Computed values

[DFT (PBE)] GaO4P [I-4]: cell volume V (12 atoms) = 186.4 Å³, volume per atom = 15.53 Å³